First-principles data

trigonal CrTeSe (No. 156) by r2SCAN+rVV10 → electrons per atom (filled shells, Cr 3d) 4.9, band centre from the Fermi level (filled shells, Cr 3d) -1.99 eV, electrons per atom (filled shells, Te 5s) 1.9, band centre from the Fermi level (filled shells, Te 5s) -10.92 eV, electrons per atom (filled shells, Te 5p) 4.2, band centre from the Fermi level (filled shells, Te 5p) -2.48 eV
orthorhombic AuCs$_2$BrF$_8$ (No. 71) by r²SCAN → electrons per atom (filled shells, F 2p) 5.5, band centre from the valence band top (filled shells, F 2p) -2.93 eV
tetragonal GaLa$_2$Te (No. 123) by r2SCAN+rVV10 → electrons per atom (filled shells, Ga 4p) 2.1, band centre from the Fermi level (filled shells, Ga 4p) -0.66 eV, electrons per atom (filled shells, Te 5s) 1.5, band centre from the Fermi level (filled shells, Te 5s) -11.59 eV, electrons per atom (filled shells, Te 5p) 4.3, band centre from the Fermi level (filled shells, Te 5p) -3.36 eV
triclinic SiAsS (No. 2) by r2SCAN+rVV10 → electrons per atom (filled shells, Si 3p) 2.3, electrons per atom (filled shells, As 4s) 1.7, band centre from the valence band top (filled shells, As 4s) -10.04 eV, electrons per atom (filled shells, As 4p) 3.4, band centre from the valence band top (filled shells, As 4p) -2.95 eV, electrons per atom (filled shells, S 3p) 4.6
orthorhombic InNaFr$_2$As$_2$ (No. 72) by r2SCAN+rVV10 → electrons per atom (filled shells, In 5s) 1.1, band centre from the valence band top (filled shells, In 5s) -5.33 eV, electrons per atom (filled shells, In 5p) 1.8, electrons per atom (filled shells, As 4s) 1.7, band centre from the valence band top (filled shells, As 4s) -9.53 eV, electrons per atom (filled shells, As 4p) 4.3
Dion–Jacobson Ta$_2$NdRbO$_7$ (No. 123) by r²SCAN → electrons per atom (filled shells, Rb 4p) 6.0, band centre from the valence band top (filled shells, Rb 4p) -8.99 eV, electrons per atom (filled shells, Nd 5d) 1.1, band centre from the valence band top (filled shells, Nd 5d) -2.95 eV, electrons per atom (filled shells, Ta 5d) 2.4, band centre from the valence band top (filled shells, Ta 5d) -3.88 eV
monoclinic Ga$_2$Ag$_3$Ba (No. 12) by r²SCAN → electrons per atom (filled shells, Ba 5p) 6.0, band centre from the Fermi level (filled shells, Ba 5p) -13.71 eV, electrons per atom (filled shells, Ag 4d) 9.8, band centre from the Fermi level (filled shells, Ag 4d) -4.96 eV, electrons per atom (filled shells, Ga 4s) 1.5, band centre from the Fermi level (filled shells, Ga 4s) -6.21 eV
orthorhombic In$_4$FeCa (No. 51) by r²SCAN → electrons per atom (filled shells, Fe 3d) 6.8, band centre from the Fermi level (filled shells, Fe 3d) -2.61 eV, electrons per atom (filled shells, In 5s) 1.2, band centre from the Fermi level (filled shells, In 5s) -5.62 eV, electrons per atom (filled shells, In 5p) 2.3, band centre from the Fermi level (filled shells, In 5p) -3.19 eV
orthorhombic SnGa$_5$Rh$_6$ (No. 65) by r²SCAN → electrons per atom (filled shells, Sn 5s) 1.1, band centre from the Fermi level (filled shells, Sn 5s) -9.18 eV, electrons per atom (filled shells, Sn 5p) 2.4, band centre from the Fermi level (filled shells, Sn 5p) -4.98 eV
triclinic Na$_2$CoU$_2$(C$_2$O$_4$)$_6$·4H$_2$O (No. 2) by r2SCAN+U → electrons per atom (filled shells, H 1s) 0.4, band centre from the valence band top (filled shells, H 1s) -8.07 eV, electrons per atom (filled shells, C 2p) 1.9, band centre from the valence band top (filled shells, C 2p) -7.31 eV, electrons per atom (filled shells, O 2p) 4.7, band centre from the valence band top (filled shells, O 2p) -4.36 eV
Zr2TiNiPd3As4 (Pm) by r²SCAN → electrons per atom (filled shells, Zr 4d) 3.1, band centre from the Fermi level (filled shells, Zr 4d) -3.02 eV, electrons per atom (filled shells, Ti 3d) 2.8, band centre from the Fermi level (filled shells, Ti 3d) -2.20 eV, electrons per atom (filled shells, Ni 3d) 8.9, band centre from the Fermi level (filled shells, Ni 3d) -2.12 eV
monoclinic BiSnPd$_2$Ba (No. 11) by r2SCAN+rVV10 → electrons per atom (filled shells, Ba 5p) 6.0, band centre from the Fermi level (filled shells, Ba 5p) -13.67 eV, electrons per atom (filled shells, Pd 4d) 9.4, band centre from the Fermi level (filled shells, Pd 4d) -3.08 eV, electrons per atom (filled shells, Sn 5s) 1.5, band centre from the Fermi level (filled shells, Sn 5s) -7.54 eV
hexagonal CoPaGeH (No. 187) by r²SCAN → electrons per atom (filled shells, Pa 6d) 3.1, band centre from the Fermi level (filled shells, Pa 6d) -3.57 eV, electrons per atom (filled shells, Pa 5f) 1.7, band centre from the Fermi level (filled shells, Pa 5f) -1.30 eV, electrons per atom (filled shells, Co 3d) 7.8, band centre from the Fermi level (filled shells, Co 3d) -2.05 eV
FeCo (Amm2) by r²SCAN → electrons per atom (filled shells, Fe 3d) 6.7, band centre from the Fermi level (filled shells, Fe 3d) -3.09 eV, electrons per atom (filled shells, Co 3d) 7.7, band centre from the Fermi level (filled shells, Co 3d) -3.04 eV
orthorhombic Rh$_5$CoNb$_2$ (No. 38) by r²SCAN → electrons per atom (filled shells, Nb 4d) 4.1, band centre from the Fermi level (filled shells, Nb 4d) -2.96 eV, electrons per atom (filled shells, Co 3d) 7.7, band centre from the Fermi level (filled shells, Co 3d) -2.36 eV, electrons per atom (filled shells, Rh 4d) 8.2, band centre from the Fermi level (filled shells, Rh 4d) -3.02 eV
SrCaZn2Sn2 (P-3m1) by r²SCAN → electrons per atom (filled shells, Zn 3d) 10, band centre from the Fermi level (filled shells, Zn 3d) -7.94 eV, electrons per atom (filled shells, Sn 5s) 1.7, band centre from the Fermi level (filled shells, Sn 5s) -7.80 eV, electrons per atom (filled shells, Sn 5p) 4.3, band centre from the Fermi level (filled shells, Sn 5p) -2.33 eV